DFT results

| crystal | space group | case | theory | remark | result |
|---|---|---|---|---|---|
| YSb₃S₆ | No. 11 | n-type carriers | HSE06 + spin-orbit coupling | - | maximum power factor divided by relaxation time at 300 K 5.5 ×10¹⁰ W/(m K² s); maximum power factor divided by relaxation time at 600 K 10 ×10¹⁰ W/(m K² s); maximum power factor divided by relaxation time at 900 K 14 ×10¹⁰ W/(m K² s) |
| Zn₂MoO₄(SeO₃) | No. 4 | hole carriers | r2SCAN + spin-orbit coupling | The holes are so heavy that they may hop rather than move in bands, which the calculation assumes | maximum power factor divided by relaxation time at 300 K 9.5 ×10¹⁰ W/(m K² s); maximum power factor divided by relaxation time at 600 K 11 ×10¹⁰ W/(m K² s); maximum power factor divided by relaxation time at 900 K 10 ×10¹⁰ W/(m K² s) |
| Cd4OS3 | Pmn21 | holes | r2SCAN + spin-orbit coupling | The undoped crystal's own electrons and holes change the coefficient by 10 μV/K or more up to 10¹⁸ per cm³ at 900 K, and the second set's often at heavier doping and lower temperature too. Those values hang on the gap, and on giving electrons and holes the same relaxation time. r2SCAN usually makes a gap too narrow. HSE06 gives these bands a gap of 1.77 eV | maximum power factor per unit relaxation time (PF/τ) for Seebeck magnitudes ≥ 100 μV/K at 300 K 11 ×10¹⁰ W/(m K² s) |
| Ca₂InVO₆ | No. 14 | n-type carriers | HSE06 + spin-orbit coupling | - | maximum power factor divided by relaxation time at 300 K 9.1 ×10¹⁰ W/(m K² s); maximum power factor divided by relaxation time at 600 K 17 ×10¹⁰ W/(m K² s); maximum power factor divided by relaxation time at 900 K 18 ×10¹⁰ W/(m K² s) |